First-principles data

## ZrS2 on PtSe2
HSE06 with r2SCAN's spin-orbit shift results
calculated lower sheet's gap: 1.74 eV
calculated upper sheet's gap: 1.98 eV

## Ca(OH)2 on PtSSe
HSE06 with r2SCAN's spin-orbit shift results
calculated lower sheet's gap: 2.11 eV
calculated upper sheet's gap: 5.13 eV

## 2D heterostructure SnSe2/PtSeS
HSE06 with r2SCAN's spin-orbit shift results
calculated lower sheet's gap: 2.11 eV
calculated upper sheet's gap: 1.45 eV

## 2D heterostructure MgI2/BiITe
HSE06 with r2SCAN's spin-orbit shift results
calculated lower sheet's gap: 1.17 eV
calculated upper sheet's gap: 4.25 eV